a learned potential, harmonic, at constant volume, on a structure that the potential relaxed and DFT didn't gives Ba$_{3}$Al$_{2}$As$_{4}$ (Pnma) a harmonic heat capacity at 298 K by a learned potential of 211.5 J/(mol K).
a learned potential, harmonic, at constant volume, on a structure that the potential relaxed and DFT didn't gives ZrOsH$_{6}$ (F-43m) (element: H) a harmonic heat capacity at 298 K by a learned potential of 87.2 J/(mol K).
a learned potential, harmonic, at constant volume, on a structure that the potential relaxed and DFT didn't gives RbCdP (P6$_{3}$/mmc) a harmonic heat capacity at 298 K by a learned potential of 71.1 J/(mol K).
a learned potential, harmonic, at constant volume, on a structure that the potential relaxed and DFT didn't predicts that pyrite-type PtO$_{2}$ has a harmonic heat capacity at 298 K by a learned potential of 51.3 J/(mol K).
a learned potential, harmonic, at constant volume, on a structure that the potential relaxed and DFT didn't gives Li$_{6}$ZnTe$_{4}$ (P6$_{3}$mc) a harmonic heat capacity at 298 K by a learned potential of 254 J/(mol K).
a learned potential, harmonic, at constant volume, on a structure that the potential relaxed and DFT didn't predicts that NaAlSi$_{3}$O$_{8}$ (P2$_{1}$) (element: Na) has a harmonic heat capacity at 298 K by a learned potential of 202 J/(mol K). Measurements on NaAlSi3O8 (low albite, P-1) find a heat capacity of 205.1 J/(mol K) (298 K).
PET-MAD, harmonic, at constant volume, on a structure that the potential relaxed and DFT didn't predicts that Y$_{4}$O$_{5}$Cl$_{2}$ (R-3m) has a harmonic heat capacity at 298 K by a learned potential of 230 J/(mol K).
a learned potential, harmonic, at constant volume, on a structure that the potential relaxed and DFT didn't predicts that Cs$_{4}$(N$_{3}$)$_{3}$Br (Im-3) has a harmonic heat capacity at 298 K by a learned potential of 269 J/(mol K).
a learned potential, harmonic, at constant volume, on a structure that the potential relaxed and DFT didn't predicts that Li$_{2}$WO$_{4}$ (P2$_{1}$2$_{1}$2$_{1}$) has a harmonic heat capacity at 298 K by a learned potential of 125.3 J/(mol K).
a learned potential, harmonic, at constant volume, on a structure that the potential relaxed and DFT didn't predicts that NaYPt2P2 (P63/mmc) has a harmonic heat capacity at 298 K by a learned potential of 139.2 J/(mol K).
a learned potential, harmonic, at constant volume, on a structure that the potential relaxed and DFT didn't gives La$_{3}$Ga (Pm-3m) a harmonic heat capacity at 298 K by a learned potential of 98.8 J/(mol K).
a learned potential, harmonic, at constant volume, on a structure that the potential relaxed and DFT didn't gives TlPdPSe$_{4}$ (P4$_{2}$/mnm) (element: Tl) a harmonic heat capacity at 298 K by a learned potential of 161.0 J/(mol K).
a learned potential, harmonic, at constant volume, on a structure that the potential relaxed and DFT didn't gives TaWH3 (P4/nmm) (element: H) a harmonic heat capacity at 298 K by a learned potential of 54.0 J/(mol K).
a learned potential, harmonic, at constant volume, on a structure that the potential relaxed and DFT didn't gives LaRhO$_{3}$ (Pnma) a harmonic heat capacity at 298 K by a learned potential of 97.5 J/(mol K).
a learned potential, harmonic, at constant volume, on a structure that the potential relaxed and DFT didn't gives K4CuO2Br (Cmmm) a harmonic heat capacity at 298 K by a learned potential of 184.0 J/(mol K).
PET-MAD, harmonic, at constant volume, on a structure that the potential relaxed and DFT didn't gives RhCu3Cl6 (R3) a harmonic heat capacity at 298 K by a learned potential of 230 J/(mol K).
a learned potential, harmonic, at constant volume, on a structure that the potential relaxed and DFT didn't gives W$_{3}$BTe$_{3}$ (P6$_{3}$/m) (element: Te) a harmonic heat capacity at 298 K by a learned potential of 159.6 J/(mol K).
a learned potential, harmonic, at constant volume, on a structure that the potential relaxed and DFT didn't predicts that Nd2ZnGa (Fm-3m) has a harmonic heat capacity at 298 K by a learned potential of 97.6 J/(mol K).
a learned potential, harmonic, at constant volume, on a structure that the potential relaxed and DFT didn't gives Ba$_{3}$CaNd$_{2}$Zn$_{12}$ (Imm2) a harmonic heat capacity at 298 K by a learned potential of 437 J/(mol K).
a learned potential, harmonic, at constant volume, on a structure that the potential relaxed and DFT didn't gives LiYPd$_{2}$Bi$_{2}$ (P6$_{3}$/mmc) a harmonic heat capacity at 298 K by a learned potential of 143.4 J/(mol K).
a learned potential, harmonic, at constant volume, on a structure that the potential relaxed and DFT didn't gives layered α-LiAlO$_{2}$ a harmonic heat capacity at 298 K by a learned potential of 66.0 J/(mol K). In the lab, it shows a heat capacity of 67.83 J/(mol K) (α, 298.15 K).
a learned potential, harmonic, at constant volume, on a structure that the potential relaxed and DFT didn't gives KAu3S2 (P-3m1) (element: K) a harmonic heat capacity at 298 K by a learned potential of 140.4 J/(mol K).
a learned potential, harmonic, at constant volume, on a structure that the potential relaxed and DFT didn't predicts that K$_{2}$O$_{2}$ (Immm) has a harmonic heat capacity at 298 K by a learned potential of 87.6 J/(mol K). Measurements on K2O2 (Cmce) find a heat capacity of 100 J/(mol K) (298 K).
a learned potential, harmonic, at constant volume, on a structure that the potential relaxed and DFT didn't gives Sr$_{4}$Ti$_{5}$P$_{2}$O$_{9}$ (P4/mmm) a harmonic heat capacity at 298 K by a learned potential of 410 J/(mol K).
a learned potential, harmonic, at constant volume, on a structure that the potential relaxed and DFT didn't predicts that Ba$_{2}$AgAuPb$_{6}$ (Amm2) (element: Ba) has a harmonic heat capacity at 298 K by a learned potential of 246 J/(mol K).
a learned potential, harmonic, at constant volume, on a structure that the potential relaxed and DFT didn't predicts that AgInP$_{2}$O$_{7}$ (P2$_{1}$/c) (element: Ag) has a harmonic heat capacity at 298 K by a learned potential of 183 J/(mol K).
a learned potential, harmonic, at constant volume, on a structure that the potential relaxed and DFT didn't predicts that Hf$_{2}$PdGe$_{2}$ (I4/mmm) (element: Ge) has a harmonic heat capacity at 298 K by a learned potential of 119.5 J/(mol K).
a learned potential, harmonic, at constant volume, on a structure that the potential relaxed and DFT didn't gives Hf$_{2}$In$_{5}$ (P4/mbm) a harmonic heat capacity at 298 K by a learned potential of 170.1 J/(mol K).
a learned potential, harmonic, at constant volume, on a structure that the potential relaxed and DFT didn't gives K$_{4}$Cu$_{3}$Sn$_{20}$ (R3) (element: K) a harmonic heat capacity at 298 K by a learned potential of 656 J/(mol K).
a learned potential, harmonic, at constant volume, on a structure that the potential relaxed and DFT didn't predicts that KLiI$_{2}$O$_{6}$ (R3) (element: K) has a harmonic heat capacity at 298 K by a learned potential of 199 J/(mol K).
a learned potential, harmonic, at constant volume, on a structure that the potential relaxed and DFT didn't gives Li$_{2}$CdCl$_{4}$ (P2$_{1}$/m) a harmonic heat capacity at 298 K by a learned potential of 161.7 J/(mol K).
a learned potential, harmonic, at constant volume, on a structure that the potential relaxed and DFT didn't predicts that perovskite YScO$_{3}$ has a harmonic heat capacity at 298 K by a learned potential of 96.5 J/(mol K).